Calculated properties

r2SCAN+rVV10 gives orthorhombic HfPbO3 [Cmcm] a magnetic moment per formula unit of 0.00 μB.

r2SCAN+D3 gives trigonal Gd6Te2S7 [P-31m] a magnetic moment per formula unit of 0.00 μB.

r²SCAN predicts that trigonal CuFeC [P3m1] (remark: the magnetic order is undecided) has a magnetic moment of 2.69 μB/formula unit.

r²SCAN predicts that monoclinic Sc9O3N7 [Cm] has a total spin moment of 0.00 μB/formula unit.

r²SCAN predicts that BaZn [Pm-3m] has a magnetic moment of 0.00 μB per formula unit.

HSE predicts that RbCo3O6 [C2/m] (remark: other calculations of this phase find no net moment) has a total magnetic moment of 2.0 μB per formula unit.

r²SCAN gives tetragonal LuBi3As4O16 [P-4m2] a magnetic moment per formula unit of 0.00 μB.

r²SCAN gives orthorhombic TcRe4C3 [Cmcm] a magnetic moment per formula unit of 0.00 μB.

r2SCAN+U gives orthorhombic CuB4O7 [Cmcm] a net magnetic moment of 0.00 μB/formula unit.

r2SCAN+U predicts that orthorhombic NiLaB3O7 [Cmme] has a total spin moment of 0.00 μB/formula unit.

r2SCAN+U gives tetragonal IrMn2O6 [P4_2/mnm] a total spin moment per formula unit of 5.00 μB.

HSE predicts that orthorhombic WO3 [Pbcm] has a total magnetic moment of 0.00 μB per formula unit.

r²SCAN predicts that Sr3TlSn3Bi [Pm] has a total magnetic moment per formula unit of 0.00 μB.

r²SCAN predicts that trigonal Hg7Ba14Ra7Na13KAs14S14 [P3] has a net moment per formula unit of 0.00 μB.

HSE gives Sr7CdTi6Ir2O24 [P2] a total spin moment per formula unit of 0.00 μB.

GGA-PBEsol predicts that TaVSe5 [I4mm] has a net magnetic moment of 0.11 μB per formula unit.

GGA-PBE predicts that tetragonal Zn4Mn3Re [P4/mmm] (remark: another spin order may be lower) has a net magnetic moment of 9.57 μB per formula unit.

r²SCAN gives Au2CoSn [P4/mmm] (remark: doubtful: it relaxed to a cell whose proportions differ from the given one's by over 8%; another spin order may be lower) a total spin moment of 2.06 μB/formula unit.

GGA-PBE gives orthorhombic CuS a net moment per formula unit of 0.00 μB.

r²SCAN gives tetragonal AuPt2CaB [I4mm] a magnetic moment of 0.00 μB/formula unit.

r²SCAN predicts that hexagonal CoIrMn2Ge2 [P-6m2] (remark: another spin order may be lower) has a total magnetic moment per formula unit of 8.57 μB.

r2SCAN+rVV10 gives Hg5TeS4 [P3m1] a net magnetic moment of 0.00 μB per formula unit.

r2SCAN+U predicts that triclinic Ni9ZnO10 [P-1] has a net magnetic moment of 2.0 μB/formula unit.

r²SCAN gives cubic NiSr4 [Pm-3m] a magnetic moment of 0.00 μB/formula unit.

vdW-DF-C09 predicts that orthorhombic Co2Nb [Immm] has a net magnetic moment of 1.37 μB/formula unit.

r²SCAN predicts that orthorhombic Au3Ag2Ba [Cmcm] has a net moment of 0.00 μB/formula unit.

mBEEF gives trigonal CMn2 [P-3m1] a total magnetization per formula unit of 5.28 μB.

r2SCAN+rVV10 predicts that tetragonal ZnBeSi2P4 [I-4] has a total magnetic moment of 0.00 μB per formula unit.

r²SCAN gives hexagonal NiCo4Y [P6/mmm] a total magnetic moment of 6.8 μB/formula unit.

revPBE gives Co2VGa [Fm-3m] a magnetic moment of 2.0 μB per formula unit.

r²SCAN gives Ti2TaAu2B4 [P21/m] a net moment of 0.00 μB/formula unit.

GGA-PBE predicts that Pr3Cr4Si6C2 [Cmmm] (remark: 4f moments left out) has a total magnetic moment of 0.00 μB/formula unit.